compound, symmetry, functional, N(E_F) [per eV per atom]
Y₁₀IrAl₃, "P6₃/mmc, #194", r2SCAN meta-GGA, 0.90
Sc₈CS₃, "R3̄m, #166", r2SCAN meta-GGA, 0.51
PrRhSi₂, "Cmcm, #63", r2SCAN meta-GGA, 0.43
CuAl₂Se₄, "P4̄2m, #111", r2SCAN meta-GGA, 0.60
Ca₃ZnSi₂, "Pnma, #62", r2SCAN meta-GGA, 0.32
LaRhSb, "Pnma, #62", r2SCAN meta-GGA, 0.74
Cu2BS3, Cc, r2SCAN meta-GGA, 0.53
Fe4GaGe3, R3, r2SCAN meta-GGA, 0.45
Sc₈FeAl₂, "C2/m, #12", r2SCAN meta-GGA, 0.72
CaGdNi₂P₂, "P6₃/mmc, #194", r2SCAN meta-GGA, 0.34
NbIrPd, "Cmcm, #63", r2SCAN meta-GGA, 0.38
Ba₁₃Mg₂, "P1̄, #2", r2SCAN meta-GGA, 0.83
Zr3Mn8Zn, P3m1, r2SCAN meta-GGA, 0.72
YCoIrB₂, "I4̄m2, #119", r2SCAN meta-GGA, 0.29
Ir₂CoSi, "Cmcm, #63", r2SCAN meta-GGA, 0.52
ScMg₃Cu₈, "P3m1, #156", r2SCAN meta-GGA, 0.58